VO in Pmmn, temperature: 300, grain: 20, mass of: O, mass: 32.0 by Boltzmann equation in the hybrid HSE06, with O's mass set to 32 => phonon ⟨Γ/ω⟩ at 300 K (HSE06, BTE, modified mass for one element) 0.40 %, proportion of lattice thermal conductivity due to interband phonon tunnelling at 300 K (Boltzmann transport, HSE06, modified mass for one element) 0.21 %, four-phonon scattering fraction for heat-carrying phonons at 300 K (BTE, HSE06, one element's mass changed) 11.5 %, κL-weighted median phonon MFP at 300 K (HSE06 BTE, one element's atomic mass modified) 40.2 nm